Simulation summary

calcite-type magnesium carbonate, interstitial Cu (Cu_i), at the defect's most favorable μ limit
functional: r²SCAN with HSE06 band edges
remark: further charges may be stable
energy of defect formation with the Fermi level at the gap centre: 4.26 eV